First-principles data

r²SCAN predicts that LaIn2Al [P4/mmm] (remark: doubtful) has a ⟨vF⟩ of 6.379 10⁵ m/s.
r²SCAN gives a neutral Al vacancy in BaAlF5 [P212121] (Al-rich) a formation energy without structural relaxation of 18.69 eV and a ΔM_tot of 1 Bohr magnetons.
r²SCAN gives Cr3B4 (chromium boride) [Immm] a CIELAB lightness L* of 79, a color coordinate a* of -1, a b* value of 7 and a C* (CIELAB color) of 7.
r²SCAN predicts that intermetallic ScZnAl2 [Cmcm] has a plasma frequency of 4.68 eV, a √⟨v_F²⟩ of 7.17 ×10⁵ m/s, an electrical resistivity times electron MFP of 17.0 ×10⁻¹⁶ Ω m², a lowest plasma frequency ωp of 4.51 eV, a Drude plasma energy (maximum over directions) of 4.78 eV and a ρλ along the most favorable axis of 16.0 ×10⁻¹⁶ Ω m².